Within SCAN, TlSe-type InGaSe$_{2}$ (#140) is found to have a calculated E$_{gap}$ of 0.00 eV.

MgIn$_{3}$SnP$_{5}$ (#1) (bands: r2scan, direction: fastest, kelvin: 300, field: 100, length: 50) was studied in Monte Carlo on r2SCAN's valleys, where its electron ⟨v⟩ over the first 50 nm travelled at F = 100 kV/cm equals 3.92 10⁷ cm/s and its electron mobility parallel to the electric field (Monte Carlo) equals 2600 cm²/Vs.

Within DFT-r2SCAN, Gd$_{3}$ZnO (#221) is found to have an intraband plasma frequency of 2.70 eV, a v$_{F}$,rms of 3.47 ×10⁵ m/s and a product of resistivity and mean free path of 25.1 ×10⁻¹⁶ Ω m².

CaMgIrSn (#36) was studied in DFT-r2SCAN, where its principal EFG component V$_{zz}$ at the Ca site equals -3.73 ×10²¹ V/m², its electric field gradient asymmetry η at the calcium nucleus equals 0.92, its abs(C$_{Q}$) for Ca equals 3.68 MHz, its highest nuclear quadrupole resonance frequency of calcium equals 0.716 MHz, its principal EFG component V$_{zz}$ at the Mg site equals 1.62 ×10²¹ V/m² and its electric field gradient asymmetry η at the magnesium nucleus equals 0.05.